We ran r2SCAN on La2OS2 (Pnma) and found that its vibrational entropy (50 K) is 16.0 J/(mol K), its vibrational entropy (100 K) is 50.0 J/(mol K), its vibrational entropy (200 K) is 110.5 J/(mol K), its vibrational entropy (298 K) is 154.0 J/(mol K), its vibrational entropy (600 K) is 237.0 J/(mol K) and its vibrational entropy (1000 K) is 299.5 J/(mol K).

We ran r2SCAN+rVV10 on amorphous Si58Al42 oxide (remark: a learned potential made the glass) and found that its vibrational entropy at 300 K is 1.70 k_B per atom and its zero-point energy is 99.3 meV/atom.

When cubic BaCu<sub>3</sub>S<sub>3</sub> (Pm-3n) (element: Ba) is calculated with r2SCAN, harmonic, at constant volume, the harmonic heat capacity at 298 K by r2SCAN is 163.1 J/(mol K).

We ran PBEsol+DMFT on hexagonal BiTiO<sub>3</sub> (P6<sub>3</sub>/mmc) and found that its electronic heat capacity coefficient γ is 15.640 mJ/(mol K²).

When tetragonal Fe<sub>4</sub>Al (I4/m) is calculated with r2SCAN+DMFT at 600 K with a fixed double counting, the magnetic ions' share of the states at the poorer edge of the gap by DMFT, taken as 0 if there is no gap or a wide band sets it is 0.00 % and the electronic heat capacity coefficient by DMFT is 90.0 mJ/(mol K²).

When triclinic Mg<sub>2</sub>In<sub>2</sub>Bi (P-1) is calculated with r2SCAN+rVV10, the energy above hull is 129 meV/atom, the cohesive energy is 2.35 eV/atom, the states at Fermi level is 0.40 per eV per atom, the unenhanced Sommerfeld coefficient is 4.65 mJ/(mol K²), the density is 6.50 g/cm³ and the formation energy with spin-orbit coupling is -0.052 eV/atom.

When orthorhombic Pt<sub>3</sub>PdNi<sub>4</sub> (Pmm2) is calculated with PBEsol+DMFT, the electronic heat capacity coefficient γ is 77.048 mJ/(mol K²).

When MgAg6Al (P-6m2) is calculated with r2SCAN, the energy above hull is 21 meV/atom, the cohesive energy is 2.89 eV/atom, the states at Fermi level is 0.30 per eV per atom, the unenhanced Sommerfeld coefficient is 5.68 mJ/(mol K²) and the density is 8.54 g/cm³.

When ZnPtAsO6 (P-31c) is calculated with r2SCAN, the energy above hull is 66 meV/atom, the cohesive energy is 4.06 eV/atom, the states at Fermi level is 0.36 per eV per atom, the unenhanced Sommerfeld coefficient is 7.56 mJ/(mol K²), the density is 7.61 g/cm³ and the formation energy with spin-orbit coupling is -1.061 eV/atom.

We ran r2SCAN on tetragonal NbSi<sub>2</sub>C<sub>3</sub> (I-4m2) and found that its lowest optical phonon at the zone centre (negative if imaginary) is 170.8 cm⁻¹, its mean linear thermal expansion coefficient at 300 K is 1.584 10⁻⁶/K, its mean Grüneisen parameter at 300 K is 0.419, its heat capacity at constant pressure at 300 K is 99.18 J/(mol K) and its entropy at 298.15 K is 88.26 J/(mol K).

We ran r2SCAN+rVV10 on monoclinic CsAuSe<sub>3</sub> (C2/c) and found that its vibrational entropy (50 K) is 60.5 J/(mol K), its vibrational entropy (100 K) is 120.0 J/(mol K), its vibrational entropy (200 K) is 195.5 J/(mol K), its vibrational entropy (298 K) is 243.0 J/(mol K), its vibrational entropy (600 K) is 328.5 J/(mol K) and its vibrational entropy (1000 K) is 392.0 J/(mol K).

We ran r2SCAN, harmonic on monoclinic Sc<sub>6</sub>SiSe<sub>5</sub> (C2/m) and found that its ratio of the lowest phonon gap's upper edge to its lower (1 if there is no gap) by r2SCAN is 1.61, its zero-point energy by r2SCAN is 33.9 meV per atom and its vibrational entropy at 298 K by r2SCAN is 374 J/(mol K).